Crystal, Space group, Functional, Result
ordered Mg₀.₅Zn₀.₅O, P3m1, PET-OMat-S (machine-learned potential), cell volume (12 atoms) 148.0 Å³
SnHg₂NiLi₄, R3m, PET-OMat-S (machine-learned potential), cell volume (hexagonal axes) 403.8 Å³; number of formula units Z 3
TaF4, I4/mmm, r²SCAN+D3(BJ), cell volume (Z = 2) 130.3 Å³
Co₂Ru₄NbTa, I4/mmm, DFT-r2SCAN, cell volume (16 atoms) 217.9 Å³
MoWS₄, P-6m2, MACE-MPA-0+D3(BJ) (machine-learned potential), cell volume 107.2 Å³; number of formula units Z 1
Nb₃Hf, Immm, DFT-r2SCAN, cell volume 151.7 Å³; number of atoms in the cell 8
Zn₃TeO₆, R3, DFT-r2SCAN, "cell volume (hexagonal axes, 30 atoms) 321.9 Å³"
ZnBeAsI, Cc, r²SCAN+rVV10, cell volume (16 atoms) 377.9 Å³
alpha-Ti, -, MACE-MPA-0 (machine-learned potential), cell volume (2 atoms) 34.55 Å³
Ir₃Ta₁₀Si₃N₂, P-62m, DFT-r2SCAN, cell volume 266.6 Å³; number of atoms in the cell 18
Al₂CeBa₃O₈, P-3m1, DFT-r2SCAN, cell volume (Z = 1) 226.2 Å³
Sn₂CuCo, P-3m1, DFT-PBEsol, cell volume 69.12 Å³; number of formula units Z 1
Sc3AlN4, P21/m, SevenNet-0 (machine-learned potential), cell volume 171.7 Å³; number of formula units Z 2
BiLaO₂Te, P2₁/m, DFT-r2SCAN, cell volume (10 atoms) 232.8 Å³
YNaTe₂, R-3m, r²SCAN+rVV10, cell volume (hexagonal axes) 373.7 Å³; number of formula units Z 3
Ta2V3Fe, R-3m, r²SCAN+rVV10, "cell volume (hexagonal axes, Z = 3) 255.7 Å³"